Calculated properties

| Crystal | Symmetry | Method | Constant-volume heat capacity at 50 K [J/(mol K)] | Constant-volume heat capacity at 100 K [J/(mol K)] | Constant-volume heat capacity at 200 K [J/(mol K)] | Constant-volume heat capacity at 298 K [J/(mol K)] | Constant-volume heat capacity at 600 K [J/(mol K)] | Constant-volume heat capacity at 1000 K [J/(mol K)] | experiment |
|---|---|---|---|---|---|---|---|---|---|
| Y2InSbO7 | No. 74 | DFT (r2SCAN) | 33 | 90 | 172 | 213 | 255 | 267 | - |
| Mn3GaVSe8 | No. 160 | DFT (r2SCAN) | 112 | 221 | 290 | 308 | 320 | 322 | - |
| Ti6Si2B | No. 189 | DFT (r2SCAN) | 14.4 | 76.5 | 158.4 | 189.9 | 215.1 | 220.5 | - |
| lithium metasilicate (Li2SiO3) | No. 36 | DFT (r2SCAN) | 6.0 | 27.0 | 70.2 | 97.2 | 130.8 | 142.2 | heat capacity 100.48 J/(mol K) (298.15 K) |
| CuGa5Te8 | No. 111 | r2SCAN+rVV10 | 151 | 259 | 321 | 336 | 346 | 349 | - |
| Ba3ZnON2 | No. 123 | DFT (r2SCAN) | 63.0 | 109.9 | 144.2 | 157.5 | 169.4 | 172.9 | - |
| LiAuF6 | R-3 | DFT (r2SCAN) | 34.4 | 78.4 | 133.6 | 160.8 | 188.0 | 195.2 | - |
| RbSb2 | No. 12 | r2SCAN+rVV10 | 46.8 | 63.9 | 71.7 | 73.2 | 74.4 | 74.7 | - |
| Nb2RuPtSn2 | I-42d | DFT (r2SCAN) | 37.8 | 93.6 | 131.4 | 141.0 | 147.6 | 148.8 | - |
| AgCuInGaTe4 | No. 82 | r2SCAN+rVV10 | 93.6 | 153.6 | 185.6 | 192.8 | 197.6 | 199.2 | - |
| K5ScO4 | Pmmn | DFT (r2SCAN) | 60 | 132 | 197 | 221 | 241 | 246 | - |
| ZrNi4P2 | P42/mnm | DFT (r2SCAN) | 25.9 | 82.6 | 137.2 | 155.4 | 169.4 | 172.9 | - |